ZnVO3 (space group Pnma, orthorhombic); r2SCAN meta-GGA; conventional cell volume (Z = 4): 191.2 Å³
HfOs4Zn2Ge (space group P4/mmm, tetragonal); DFT (PBEsol); unit cell volume (8 atoms): 114.7 Å³
Mn2O3 (space group C2/c, monoclinic); r2SCAN+U; volume of the conventional unit cell (Z = 4): 207.2 Å³; volume per atom: 10.36 Å³
Hf3NiSi3 (space group C2/m, monoclinic); r2SCAN meta-GGA; cell volume V: 444.6 Å³; number of atoms in the cell: 28; volume per atom: 15.88 Å³
Hf2In3C (space group P63/mmc, hexagonal); r2SCAN meta-GGA; conventional cell volume: 241.1 Å³; number of formula units Z: 2
CaCuSn (space group P63/mmc, hexagonal); DFT (PBE); unit cell volume (Z = 2): 137.0 Å³; volume per atom: 22.83 Å³
MgCaO2 (space group R-3m, rhombohedral); DFT (PBE); unit cell volume (hexagonal axes, Z = 3): 143.8 Å³
fcc Ir (space group Fm-3m); DFT (PBE); unit cell volume (4 atoms): 58.13 Å³; volume per atom: 14.53 Å³
BaIr2Ge2 (space group I4/mmm, tetragonal); r2SCAN meta-GGA; volume of the unit cell: 213.5 Å³; number of atoms in the cell: 10; volume per atom: 21.35 Å³
NaLu(IO3)4 (space group P1); DFT (PBE); unit cell volume (Z = 1): 305.3 Å³; volume per atom: 16.96 Å³
CoFe2Ni (space group Cmmm, orthorhombic); DFT (PBE); cell volume V (Z = 2): 90.63 Å³
TiZnCd2 (space group P4/mmm, tetragonal); r2SCAN meta-GGA; volume of the unit cell (Z = 1): 71.81 Å³; volume per atom: 17.95 Å³
BiVO5 (space group C2/c); r2SCAN+U; unit cell volume (28 atoms): 439.6 Å³; volume per atom: 15.70 Å³
ordered Zr0.75Hf0.25N (space group Cmmm, orthorhombic); DFT (PBEsol); conventional cell volume (16 atoms): 187.2 Å³; volume per atom: 11.70 Å³
InGa5PAs5 (space group Cm); DFT (PBEsol); cell volume V: 554.6 Å³; number of formula units Z: 2
ScMnFe4 (space group F-43m); r2SCAN meta-GGA; unit cell volume (Z = 4): 335.8 Å³